Simulation summary

| Formula | Symmetry | Case | Functional | Result |
|---|---|---|---|---|
| LuCo2BGe | I4mm | - | PBEsol | bulk resistivity × MFP, basal plane 16.36 10⁻¹⁶ Ω m²; ρ0λ along c 6.906 10⁻¹⁶ Ω m²; Poisson's ratio νH in the Hill approximation 0.233; speed of sound (longitudinal, polycrystalline) 5.566 km s⁻¹; aggregate shear-wave velocity VS 3.285 km s⁻¹; ΘD (elastic) 466.5 K |
| NiLaGe2 | R-3m | - | r2SCAN | bulk resistivity × MFP, basal plane 19.47 10⁻¹⁶ Ω m²; ρ0λ along c 19.48 10⁻¹⁶ Ω m² |
| TiZn | P4/nmm | - | r2SCAN | bulk resistivity × MFP, basal plane 8.929 10⁻¹⁶ Ω m²; ρ0λ along c 22.32 10⁻¹⁶ Ω m² |
| Zn3BaSi | I4mm | - | PBEsol | bulk resistivity × MFP, basal plane 13.18 10⁻¹⁶ Ω m²; ρ0λ along c 16.96 10⁻¹⁶ Ω m²; Poisson's ratio νH in the Hill approximation 0.243; speed of sound (longitudinal, polycrystalline) 4.362 km s⁻¹; aggregate shear-wave velocity VS 2.543 km s⁻¹; ΘD (elastic) 308.0 K |
| SnCd2Ti | P4/mmm | fixed TiAu2Sn cell | r2SCAN | bulk resistivity × MFP, basal plane 16.84 10⁻¹⁶ Ω m²; ρ0λ along c 18.44 10⁻¹⁶ Ω m² |
| BaRu2SiP | I4mm | - | PBEsol | bulk resistivity × MFP, basal plane 24.88 10⁻¹⁶ Ω m²; ρ0λ along c 13.16 10⁻¹⁶ Ω m²; Poisson's ratio νH in the Hill approximation 0.212; speed of sound (longitudinal, polycrystalline) 4.824 km s⁻¹; aggregate shear-wave velocity VS 2.918 km s⁻¹; ΘD (elastic) 358.1 K |
| ScAl2Si | I-4m2 | - | r2SCAN | bulk resistivity × MFP, basal plane 14.28 10⁻¹⁶ Ω m²; ρ0λ along c 14.38 10⁻¹⁶ Ω m² |